Simulation summary

Calculations on ScCu4Al [F-43m] with PET-OMat-S (machine-learned potential) yield a conventional cell volume of 335.1 Å³, a number of atoms in the cell of 24 and a volume per atom of 13.96 Å³.